* strontium zirconium niobium oxide Sr2ZrNbO6 (#123): MACE-MPA-0 (machine-learned potential) volume of the unit cell (10 atoms) 141.9 Å³
* Ta3Mo2 intermetallic (#69): SevenNet-l3i5 (machine-learned potential) volume of the unit cell (Z = 4) 345.6 Å³
* Rb3BAsP (#9): r2SCAN+rVV10 volume of the unit cell (24 atoms) 788.4 Å³, volume per atom 32.85 Å³
* InS (I4/mcm): r²SCAN volume of the unit cell (Z = 8) 410.1 Å³
* copper manganese tantalum sulfide Cu6MnTaS8 (#115): r²SCAN volume of the unit cell 323.0 Å³, number of atoms in the cell 16, volume per atom 20.19 Å³
* V2FePtNi4Pd4 (P1): HSE06 (remark: doubtful: the cell isn't fully relaxed) volume of the unit cell (Z = 1) 165.5 Å³
* BaSrCa2Sn2 intermetallic (#31): PBE volume of the unit cell 443.2 Å³, number of atoms in the cell 12, volume per atom 36.93 Å³
* Mn2GeTaSe6 (P3): r2SCAN+rVV10 volume of the unit cell (20 atoms) 449.6 Å³
* Cd6ZnSb2Te4 (#14): r2SCAN+rVV10 volume of the unit cell 1650 Å³, number of atoms in the cell 52
* Ba4N2BrI (R-3m): HSE06 volume of the unit cell (hexagonal axes, 24 atoms) 731.2 Å³, volume per atom 30.47 Å³
* full-Heusler Ba2AuSb: r²SCAN volume of the unit cell 565.3 Å³, number of formula units Z 4, volume per atom 35.33 Å³
* KAuO2 (potassium aurate) (#47): HSE06 volume of the unit cell 65.20 Å³, number of formula units Z 1
* Ir5Pd intermetallic (#123): PET-OMat-S (machine-learned potential) volume of the unit cell (Z = 1) 87.76 Å³, volume per atom 14.63 Å³
* cubic Laves phase NbCo2: r²SCAN volume of the unit cell 311.3 Å³, number of atoms in the cell 24
* VW3 intermetallic (#225): r²SCAN volume of the unit cell 243.5 Å³, number of atoms in the cell 16, volume per atom 15.22 Å³
* strontium zinc oxide SrZn2O3 (#71): LDA volume of the unit cell (12 atoms) 140.5 Å³
* body-centered cubic niobium metal: PET-OMat-S (machine-learned potential) volume of the unit cell 36.58 Å³, number of atoms in the cell 2
* scandium lutetium oxide ScLuO3 (#148): r²SCAN volume of the unit cell (hexagonal axes) 384.3 Å³, number of formula units Z 6, volume per atom 12.81 Å³
* zinc beryllium telluride Zn3BeTe4 (#215): r2SCAN+rVV10 volume of the unit cell 213.8 Å³, number of atoms in the cell 8
* niobium molybdenum carbide NbMoC (#43): r²SCAN volume of the unit cell (48 atoms) 630.7 Å³, volume per atom 13.14 Å³
* lanthanum technetium ruthenium silicide LaTcRuSi2 (#119): r²SCAN volume of the unit cell (10 atoms) 182.2 Å³
* calcium cobalt vanadium oxide CaCo3V4O12 (#204): PET-OMat-S (machine-learned potential) volume of the unit cell (Z = 2) 410.1 Å³
* cubic perovskite lead hafnate: PET-OMAD-S (machine-learned potential) volume of the unit cell 69.38 Å³, number of atoms in the cell 5, volume per atom 13.88 Å³
* TaPd12Au3 intermetallic (#123): r²SCAN volume of the unit cell 247.5 Å³, number of atoms in the cell 16, volume per atom 15.47 Å³
* rock-salt bismuth monoselenide: PBE+D4 volume of the unit cell (8 atoms) 223.9 Å³, volume per atom 27.98 Å³
* scandium zirconium titanium phosphide Sc2Zr3Ti3P4 (#25): HSE06 volume of the unit cell 203.1 Å³, number of formula units Z 1
* tantalum molybdenum oxide TaMo2O6 (#136): r²SCAN volume of the unit cell (18 atoms) 207.7 Å³
* sodium silver scandium sulfide NaAgSc2S4 (#166): r²SCAN volume of the unit cell (hexagonal axes, Z = 3) 475.4 Å³
* TiRu2 intermetallic (#227): r²SCAN volume of the unit cell (24 atoms) 362.5 Å³, volume per atom 15.10 Å³
* wurtzite AlAs (P63mc): PBEsol volume of the unit cell 91.65 Å³, number of formula units Z 2
* yttrium palladium silicide YPd5Si (#123): HSE06 volume of the unit cell (Z = 1) 113.9 Å³
* hexagonal Laves phase Be2V: PBEsol volume of the unit cell (12 atoms) 113.7 Å³